Simulation summary

rigid-ion Morse (force field) predicts that ZrSiGe2O8 (space group P2/m, monoclinic) has a cell volume V (12 atoms) of 119.4 Å³ and a volume per atom of 9.951 Å³.

HSE06 gives Ga3In2P3Te3 (space group Cm, monoclinic) a cell volume V (Z = 2) of 596.4 Å³.

LDA predicts that AgNi (space group R-3m, rhombohedral) has a cell volume V (hexagonal axes) of 78.94 Å³, a number of formula units Z of 3 and a volume per atom of 13.16 Å³.

PBEsol predicts that PtPd2Fe (space group P4/mmm, tetragonal) has a cell volume V (Z = 1) of 56.42 Å³.

LDA predicts that CdBa2Se2F2 (space group P-4m2, tetragonal) has a cell volume V of 164.4 Å³, a number of atoms in the cell of 7 and a volume per atom of 23.48 Å³.

r2SCAN gives ordered MgGa0.5Al1.5O4 (space group R3m, rhombohedral) a cell volume V (hexagonal axes, 42 atoms) of 401.2 Å³.

r2SCAN gives NiAs-type PtSb (space group P63/mmc) a cell volume V (Z = 2) of 83.59 Å³.

r2SCAN gives Al12Nb (space group R-3, rhombohedral) a cell volume V (hexagonal axes) of 627.1 Å³ and a number of formula units Z of 3.

r2SCAN predicts that NbTaO5 (space group I4_1md, tetragonal) has a cell volume V (Z = 4) of 386.7 Å³.

TPSS predicts that W2Ti (space group Fd-3m, cubic) has a cell volume V (24 atoms) of 413.3 Å³.

HSE06 gives ZnSrTeO5 (space group C2/c, monoclinic) a cell volume V of 438.0 Å³ and a number of atoms in the cell of 32.

PBEsol predicts that ZnCuSrBa (space group R3m, rhombohedral) has a cell volume V (hexagonal axes, Z = 3) of 399.8 Å³ and a volume per atom of 33.31 Å³.